Calculated properties

crystal & symmetry & functional & result & lab value \\
\hline
ScCuZn₁₁ & C2/m & r2SCAN meta-GGA & E_hull 0.0 meV per atom; cohesive energy per atom 2.04 eV per atom; total density of states (TDOS) at EF 0.24 per eV per atom; bare electronic specific heat coefficient γ 7.4 mJ/(mol K²); D_calc 7.33 g/cm³ & - \\
ZnRh₃O₆ & Cmmm & r2SCAN meta-GGA & E_hull 100 meV per atom; cohesive energy per atom 4.47 eV per atom; total density of states (TDOS) at EF 0.48 per eV per atom; bare electronic specific heat coefficient γ 11.2 mJ/(mol K²); D_calc 7.14 g/cm³ & - \\
Mn₂Pd₉Cu & P4/mmm & r2SCAN meta-GGA & E_hull 12 meV per atom; cohesive energy per atom 4.20 eV per atom; total density of states (TDOS) at EF 0.87 per eV per atom; bare electronic specific heat coefficient γ 24.6 mJ/(mol K²); D_calc 10.71 g/cm³ & - \\
Sc10Sn4N3 & I4/mmm & r2SCAN meta-GGA & E_hull 12 meV per atom; cohesive energy per atom 5.22 eV per atom; total density of states (TDOS) at EF 0.59 per eV per atom; bare electronic specific heat coefficient γ 23.8 mJ/(mol K²); D_calc 5.03 g/cm³; formation energy with SOC -1.236 eV per atom & - \\
WCrB₂ & Amm2 & r2SCAN meta-GGA & E_hull 2 meV per atom; cohesive energy per atom 6.36 eV per atom; total density of states (TDOS) at EF 0.52 per eV per atom; bare electronic specific heat coefficient γ 4.92 mJ/(mol K²); D_calc 11.21 g/cm³; formation energy with SOC -0.390 eV per atom & - \\
NaTl₂IrO₆ & R3 & r2SCAN meta-GGA & E_hull 30 meV per atom; cohesive energy per atom 3.91 eV per atom; total density of states (TDOS) at EF 0.09 per eV per atom; bare electronic specific heat coefficient γ 2.0 mJ/(mol K²); D_calc 9.14 g/cm³; formation energy with SOC -0.954 eV per atom & - \\
CaY₂Mg₉ & R3̄m & r2SCAN meta-GGA & E_hull 30 meV per atom; cohesive energy per atom 2.22 eV per atom; total density of states (TDOS) at EF 0.72 per eV per atom; bare electronic specific heat coefficient γ 20.5 mJ/(mol K²); D_calc 2.30 g/cm³ & - \\
Y₆Mg₅In & Cmmm & r2SCAN meta-GGA & E_hull 0.0 meV per atom; cohesive energy per atom 3.19 eV per atom; total density of states (TDOS) at EF 1.04 per eV per atom; bare electronic specific heat coefficient γ 29.4 mJ/(mol K²); D_calc 3.89 g/cm³ & - \\
Ti₃AuC & P2₁/m & r2SCAN meta-GGA & E_hull 92 meV per atom; cohesive energy per atom 5.65 eV per atom; total density of states (TDOS) at EF 0.61 per eV per atom; bare electronic specific heat coefficient γ 7.20 mJ/(mol K²); D_calc 8.10 g/cm³; formation energy with SOC -0.645 eV per atom & - \\
CsV3F9 & P6/mmm & r²SCAN+U & E_hull 0.0 meV per atom; total density of states (TDOS) at EF 0.28 per eV per atom; bare electronic specific heat coefficient γ 8.6 mJ/(mol K²); D_calc 3.93 g/cm³ & - \\
LaMgZn₁₁ & C2/m & r2SCAN meta-GGA & E_hull 69 meV per atom; cohesive energy per atom 1.87 eV per atom; total density of states (TDOS) at EF 0.21 per eV per atom; bare electronic specific heat coefficient γ 6.4 mJ/(mol K²); D_calc 6.92 g/cm³ & - \\
La₃Au₂ & C2/m & r2SCAN meta-GGA & E_hull 78 meV per atom; cohesive energy per atom 4.39 eV per atom; total density of states (TDOS) at EF 1.01 per eV per atom; bare electronic specific heat coefficient γ 11.85 mJ/(mol K²); D_calc 8.75 g/cm³; formation energy with SOC -0.687 eV per atom & - \\
Ba₄PuRu₃O₁₂ & R3̄m & r²SCAN+U & E_hull 2 meV per atom; total density of states (TDOS) at EF 0.14 per eV per atom; bare electronic specific heat coefficient γ 6.4 mJ/(mol K²); D_calc 7.33 g/cm³; density of states at the Fermi level with spin-orbit coupling 0.16 per eV per atom & - \\
Ti₆RhIr & Cmmm & r2SCAN meta-GGA & E_hull 49 meV per atom; cohesive energy per atom 5.59 eV per atom; total density of states (TDOS) at EF 0.57 per eV per atom; bare electronic specific heat coefficient γ 10.72 mJ/(mol K²); D_calc 7.71 g/cm³; formation energy with SOC -0.509 eV per atom & - \\
CuRuO₄ & P2₁/c & r²SCAN+U & E_hull 46 meV per atom; total density of states (TDOS) at EF 0.23 per eV per atom; bare electronic specific heat coefficient γ 3.30 mJ/(mol K²); D_calc 6.09 g/cm³ & - \\
Zr2TiZn6 & P6/mmm & r2SCAN meta-GGA & E_hull 61 meV per atom; cohesive energy per atom 3.05 eV per atom; total density of states (TDOS) at EF 0.68 per eV per atom; bare electronic specific heat coefficient γ 14.49 mJ/(mol K²); D_calc 7.02 g/cm³ & - \\
Ti₆TaBi & Amm2 & r2SCAN meta-GGA & E_hull 58 meV per atom; cohesive energy per atom 4.83 eV per atom; total density of states (TDOS) at EF 0.88 per eV per atom; bare electronic specific heat coefficient γ 16.48 mJ/(mol K²); D_calc 7.68 g/cm³; formation energy with SOC -0.020 eV per atom & - \\
BaPdGa & C2/m & r2SCAN meta-GGA & E_hull 28 meV per atom; cohesive energy per atom 3.67 eV per atom; total density of states (TDOS) at EF 0.52 per eV per atom; bare electronic specific heat coefficient γ 3.69 mJ/(mol K²); D_calc 6.28 g/cm³ & - \\
SrPtAg & P2₁/c & r2SCAN meta-GGA & E_hull 62 meV per atom; cohesive energy per atom 4.02 eV per atom; total density of states (TDOS) at EF 0.25 per eV per atom; bare electronic specific heat coefficient γ 1.80 mJ/(mol K²); D_calc 9.15 g/cm³; formation energy with SOC -0.539 eV per atom & - \\
YPd₂Cu & I4/mmm & r2SCAN meta-GGA & E_hull 84 meV per atom; cohesive energy per atom 4.67 eV per atom; total density of states (TDOS) at EF 0.28 per eV per atom; bare electronic specific heat coefficient γ 2.60 mJ/(mol K²); D_calc 8.98 g/cm³ & - \\
barium triselenide (BaSe₃) & C2/m & r²SCAN+rVV10 & E_hull 82 meV per atom; cohesive energy per atom 3.77 eV per atom; total density of states (TDOS) at EF 0.08 per eV per atom; bare electronic specific heat coefficient γ 0.76 mJ/(mol K²); D_calc 5.38 g/cm³ & BaSe3 (BaS3 type, P-421m): density = 5.52 g/cm³ (X-ray powder diffraction) \\
SrMgAu₂Sn & I4̄m2 & r2SCAN meta-GGA & E_hull 74 meV per atom; cohesive energy per atom 3.38 eV per atom; total density of states (TDOS) at EF 0.56 per eV per atom; bare electronic specific heat coefficient γ 6.55 mJ/(mol K²); D_calc 8.59 g/cm³; formation energy with SOC -0.673 eV per atom & - \\
Ba₃MgZn₇ & Cmcm & r2SCAN meta-GGA & E_hull 34 meV per atom; cohesive energy per atom 1.84 eV per atom; total density of states (TDOS) at EF 0.80 per eV per atom; bare electronic specific heat coefficient γ 20.6 mJ/(mol K²); D_calc 4.92 g/cm³ & - \\
Na2CeSnCl8 & P2/m & r²SCAN+rVV10 & E_hull 108 meV per atom; cohesive energy per atom 3.66 eV per atom; total density of states (TDOS) at EF 0.59 per eV per atom; bare electronic specific heat coefficient γ 16.8 mJ/(mol K²); D_calc 2.97 g/cm³; formation energy with SOC -1.940 eV per atom & - \\